DFT results

MoPtTaTi [I4/mmm, #139]
functional: DFT-PBEsol
unit cell volume: 253.7 Å³
number of formula units Z: 4
volume per atom: 15.86 Å³